Simulation summary

| formula | symmetry | functional | result |
|---|---|---|---|
| monoclinic EuMoO$_4$F | P2$_1$/c | DFT (r2SCAN) | site moments (Eu) 5.91 μB |
| monoclinic Na$_3$LaU$_2$Se$_6$ | C2/m | r²SCAN+rVV10 | site moments (La) 0.06 μB; site moments (U) 2.65 μB |